Simulation summary

PdInIrO6 [P-31c] | DFT-r2SCAN | d ln μ/d ln V of the magnetic moment μ: 0.36 | hydrostatic bulk modulus: 167 GPa
Sc3CrO6 [R-3] | RPBE | spin moment of chromium: 2.43 μB
Fe2Zn [Cmcm] | DFT-r2SCAN | V/N: 12.3 Å³/atom
CdZnSi2As4 [I-4] | DFT-r2SCAN | rms thermal displacement of As atoms parallel to c at 298 K: 0.091 angstrom | rms displacement of As perpendicular to c at 298 K: 0.088 angstrom
Sc6SeO12 [R-3] | DFT-r2SCAN | ⟨V_Bader⟩(Sc): 8.4 Å3 | ⟨V_Bader⟩(Se): 6.4 Å3 | ⟨V_Bader⟩(O): 12.6 Å3
Sr2GaNbO6 [I4/m], fluorine incorporated on the oxygen sublattice (F_{O}), 8h site at (0.22, 0.28, 0), under the most favorable growth conditions for the defect | r2SCAN with HSE06 band edges (remark: further charges may be stable) | formation energy (charge +1, Fermi level at VBM): -2.54 eV | formation energy (charge 0, Fermi level at VBM): 1.46 eV
Mg3BN3 [P4/mmm], (100) surface, ending in half a plane of Mg2N over MgBN2 | DFT-r2SCAN | displacement of surface magnesium atoms away from the middle of the slab: -0.26 angstrom | displacement of surface nitrogen atoms away from the middle of the slab: -0.18 angstrom
ZnInP [R-3m] | DFT-r2SCAN | interband contribution to ε2 at 3 eV: 17 | interband contribution to ε2 at 5 eV: 8.1
LaGeS3 [P21/c] | r2SCAN+rVV10 | formation energy: -1.47 eV per atom
Y2TaNbO8 [P2] | DFT-PBEsol | compression modulus: 160 GPa
GeSe2 [Fdd2], Br on Se's site, site 16b at 0.09 0.23 0.09 | r2SCAN+rVV10 with HSE06 band edges | transition level ε(+/0) measured from the VBM: 1.30 eV | transition level ε(+/0) measured down from the CBM: 1.18 eV | transition level ε(0/-) measured from the VBM: 1.49 eV | transition level ε(0/-) measured down from the CBM: 1.00 eV
HfSe5 [Cmcm], freestanding sheet, 2-layer-thick film | rev-vdW-DF2 (remark: doubtful) | cleaving energy: 0.26 J m⁻²
NaV2Se3S [Pm] | DFT-r2SCAN | magnetic moment on the sulfur atom: -0.11 μB
BaCu5ZnP2 [P4/mmm] | DFT-r2SCAN | ⟨V_Bader⟩(Ba): 25.7 Å3 | ⟨V_Bader⟩(Cu): 12.6 Å3 | ⟨V_Bader⟩(Zn): 12.9 Å3 | ⟨V_Bader⟩(P): 22.0 Å3
Hf5C4N [C2/m], titanium incorporated on the hafnium sublattice (Ti_{Hf}) (site 1 of 3), 1-in-15 replacement | optB88-vdW (remark: doubtful: it includes the strain energy of another functional's geometry) | energy of substitution: 0.51 eV
Yb2MgSi2 [P4/mbm] | DFT-r2SCAN | interband contribution to ε2 at 0.5 eV: 57 | interband contribution to ε2 at 0.75 eV: 31 | interband contribution to ε2 at 1 eV: 18 | interband contribution to ε2 at 1.25 eV: 12 | interband contribution to ε2 at 1.5 eV: 12 | interband contribution to ε2 at 2 eV: 12
zinc molybdate [P21/c] | DFT-r2SCAN | Mo quadrupolar coupling constant CQ (absolute value): 3.20 MHz | position of the highest-frequency peak in the molybdenum NQR spectrum: 0.858 MHz
Fr2Cu3ZrF12 [R-3m] | DFT-r2SCAN | conduction-band effective mass: 3.50 m0
Ca2ZnAs2 [Cmc21] | DFT-r2SCAN | closest Zn–As contact distance: 2.50 angstrom | closest Ca–As contact distance: 2.89 angstrom
Ac5Np2S12 [C2/m] | r2SCAN+rVV10 | absolute local spin moment on Np including SOC: 2.42 μB
amorphous GeO2, interstitial Na, mean over sites | DFT-r2SCAN (remark: the same calculation in HSE06 failed its lab check; a learned potential made the glass; only 1 of 6 sites gave a value) | transition level ε(+/0) measured from the VBM: 3.94 eV
Sr4Zn2SbAsBi2 [Cm] | DFT-r2SCAN | unit-cell parameter a: 18.93 angstrom | cell parameter along the b axis: 4.557 angstrom | c lattice constant: 7.531 angstrom | D_calc: 5.603 g/cm3 | ⟨dNN⟩: 2.855 angstrom | lattice angle β of the conventional cell: 90.14 deg
BaZn2Sb2 [Pnma] | r2SCAN+rVV10 | hydrostatic bulk modulus: 47.3 GPa
In2Al5As6Sb [R3m], -1.5% biaxial strain in the (0001) plane | DFT-HSE06 | calculated Eg^dir: 0.327 eV